Calculated properties

Ge₅Si₇ (P3m1); GGA-PBEsol; unit-cell volume (Z = 1): 252.8 Å³; volume per atom: 21.06 Å³
TiSi (P4/mmm); GGA-PBEsol; unit-cell volume (2 atoms): 28.07 Å³